Simulation summary

1. BaHgSbH (P3m1, #156): DFT-PBEsol mean linear thermal expansion at 300 K in the full quasi-harmonic approximation by PBEsol 18.9 10⁻⁶/K, share of the other modes' expansion at 300 K that stiffening modes cancel, by PBEsol 0.0 %
2. ScIn2GaO6 (R3, #146), uniaxially strained by +2% along [1-100], zero transverse strain: DFT (LDA) (remark: doubtful) hole mass (harmonic mean over directions) 1.957 m_e